Formula	Symmetry	measured	Theory	Entropy of lattice vibrations at 50 K [J/(mol K)]	Entropy of lattice vibrations at 100 K [J/(mol K)]	Entropy of lattice vibrations at 200 K [J/(mol K)]	Entropy of lattice vibrations at 298 K [J/(mol K)]	Entropy of lattice vibrations at 600 K [J/(mol K)]	Entropy of lattice vibrations at 1000 K [J/(mol K)]
ordered Ba0.5Sr0.5Te2	P4/nbm, No. 125	-	r2SCAN+rVV10	30.0	68.4	115.8	144.9	196.5	234.6
FeTiO3	P1	FeTiO3 (ilmenite, R-3): standard entropy 108.9 J/(mol K) (298 K)	r2SCAN+U	3.5	17.0	54.5	88.5	163.5	224.5
CaZn7O8	P3m1, No. 156	-	r2SCAN meta-GGA	29	101	240	357	603	800
Fe2Ni	Cmcm, No. 63	-	r2SCAN meta-GGA	3.9	20.1	55.5	81.6	131.4	169.2
Ba3P6O6N8	P-3, No. 147	-	r2SCAN meta-GGA	30	99	237	363	660	922
cerium niobate (CeNbO4)	C2/c, No. 15	-	r2SCAN+U	9.6	34.8	86.4	129.0	219.6	292.8
LaPtO3	Pbcm, No. 57	-	r2SCAN meta-GGA	12.5	38.5	86.5	124.0	202.0	263.0
Ca2AlF8	C2/m, No. 12	-	r2SCAN meta-GGA	15	62	166	251	424	560